Computed values

r²SCAN run on beryllium nitride (No. 206) finished: volume of the conventional unit cell (80 atoms) = 534.4 Å³